formula; symmetry; theory; result
Ag3BiS2Te2; C2; DFT-r2SCAN; volume of the unit cell (16 atoms) 465.7 Å³
BaAlSiF; P4/nmm; DFT-PBEsol; "cell volume V (Z = 2) 168.8 Å³; volume per atom 21.10 Å³"